According to rVV10, A15 triniobium germanide (space group Pm-3n, #223) has a volume of the conventional unit cell (Z = 2) of 140.5 Å³.
At the r²SCAN level, Ti2CP (space group P6_3/mmc, #194) shows a volume of the conventional unit cell of 100.9 Å³, a number of atoms in the cell of 8 and a volume per atom of 12.61 Å³.
According to PBEsol, NaCaNi2H6 (space group Fm-3m) has a volume of the conventional unit cell of 320.4 Å³ and a number of formula units Z of 4.
At the r²SCAN level, ZrPb (space group I4_1/amd, #141) shows a volume of the conventional unit cell (8 atoms) of 190.7 Å³.
According to MACE-MPA-0+D3(BJ) (machine-learned potential), Ca4AlGa3As4O4 (space group Cm, #8) has a volume of the conventional unit cell of 592.6 Å³ and a number of formula units Z of 2.
At the PBEsol level, Al8N2P4SbAs (space group Fmm2, #42) shows a volume of the conventional unit cell of 1177 Å³ and a number of atoms in the cell of 64.
At the r²SCAN level, ScZr2Ru (space group Immm) shows a volume of the conventional unit cell of 162.9 Å³, a number of formula units Z of 2 and a volume per atom of 20.36 Å³.
According to PBE+D3(BJ), Re3MoS5Se3 (space group Pm, #6) has a volume of the conventional unit cell (Z = 1) of 217.2 Å³.
At the PBEsol level, ScZr2N2 (space group Immm, #71) shows a volume of the conventional unit cell of 141.4 Å³, a number of atoms in the cell of 10 and a volume per atom of 14.14 Å³.
At the PBEsol level, SrMg2CuGa (space group I4mm, #107) shows a volume of the conventional unit cell (10 atoms) of 226.0 Å³ and a volume per atom of 22.60 Å³.
At the HSE06 level, Sc2IrCu (space group Fm-3m, #225) shows a volume of the conventional unit cell (16 atoms) of 269.5 Å³.
According to CHGNet 0.3.0 (machine-learned potential), Ba3FeRuO8 (space group R3m, #160) has a volume of the conventional unit cell (hexagonal axes) of 668.9 Å³ and a number of atoms in the cell of 39.
At the HSE06 level, Fe6GaIn (space group P4/mmm) (remark: doubtful: it relaxed to a cell whose proportions differ from the given one's by over 8%) shows a volume of the conventional unit cell of 110.1 Å³, a number of formula units Z of 1 and a volume per atom of 13.76 Å³.
At the r2SCAN+rVV10 level, Ag(HF2)F2 (space group Cmcm, #63) shows a volume of the conventional unit cell (24 atoms) of 285.8 Å³.
At the PET-OMAD-S (machine-learned potential) level, auric fluoride (space group R-3m, #166) shows a volume of the conventional unit cell (hexagonal axes) of 214.9 Å³, a number of atoms in the cell of 12 and a volume per atom of 17.91 Å³.
According to r²SCAN, AgSbO2 (space group C2/c) has a volume of the conventional unit cell (16 atoms) of 268.0 Å³.
At the r²SCAN level, Si3GeSn2 (space group P3m1) shows a volume of the conventional unit cell (6 atoms) of 151.2 Å³.
According to rev-vdW-DF2, RuAg2SOF4 (space group Cm, #8) has a volume of the conventional unit cell (18 atoms) of 265.2 Å³.
According to SevenNet-0 (machine-learned potential), PbBi2TiO6 (space group Pmm2) has a volume of the conventional unit cell of 175.3 Å³ and a number of formula units Z of 1.
According to PBEsol, Cs2InAgCl6 double perovskite (space group Fm-3m, #225) has a volume of the conventional unit cell of 1119 Å³ and a number of formula units Z of 4.
According to PBEsol, CaCo2Ge2 (space group I4/mmm, #139) has a volume of the conventional unit cell (Z = 2) of 156.6 Å³.
According to PBEsol, FeAl6 (space group Cmcm, #63) has a volume of the conventional unit cell (Z = 4) of 413.0 Å³.
According to r²SCAN, anti-Ruddlesden–Popper Ca4As2O (space group I4/mmm) has a volume of the conventional unit cell (14 atoms) of 318.5 Å³.
At the PET-OMat-S (machine-learned potential) level, Mg2Pt2Ga3 (space group C2/m) shows a volume of the conventional unit cell of 246.3 Å³ and a number of atoms in the cell of 14.